Computed values

Task: estimate the r2SCAN with HSE06 band edges result for an oxygen monovacancy in Ga4 O8 Si1 (C2/m) (4i site at (0.35, 0, 0.54), under the growth conditions most favorable for the defect) (remark: further charges may be stable).
Answer: formation energy with Fermi level in mid gap 0.76 eV

Task: estimate the r2SCAN meta-GGA result for Au3 Mg2 Zn1 (P4/mmm).
Answer: interband ε2 (0.5 eV) 64, interband ε2 (0.75 eV) 43, interband ε2 (1 eV) 25, interband ε2 (1.25 eV) 24, interband ε2 (1.5 eV) 26 and interband ε2 (2 eV) 19